Computed values

full matrix elements in PBEsol, on HSE06's bands gives ZrCuSiAs-type LaZnAsO an electron mobility calculated with full electron–phonon matrix elements of 180 cm2/V·s.
full matrix elements in PBEsol, on HSE06's bands gives TlErS2 in R-3m, No. 166 an electron mobility calculated with full electron–phonon matrix elements of 17 cm2/V·s.
full matrix elements in PBEsol, on HSE06's bands predicts that AgZn2InS4 in I-4, No. 82 (carriers: electrons) has an electron mobility calculated with full electron–phonon matrix elements of 490 cm2/V·s.
full matrix elements in PBEsol, on HSE06's bands predicts that CuAu-ordered CuAlSe2 (carriers: electrons) has an electron mobility calculated with full electron–phonon matrix elements of 1100 cm2/V·s.